Simulation summary

## Ba3Ho2Cu2PtO10 (C2/m)
r²SCAN results
remark: 4f levels left out
distance to the convex hull: 0.0 meV atom⁻¹
ρ: 7.92 g cm⁻³
total magnetic moment μ_tot excluding 4f electrons: 0.00 μB per formula unit
formation energy E_f calculated with spin–orbit coupling (SOC): -2.431 eV per atom

## PbSnSSe (R3m), biaxial ε∥ = +0.8%, (0001) plane
r²SCAN results
remark: without LO-TO splitting
highest-frequency Γ mode without LO–TO splitting: 225 cm^-1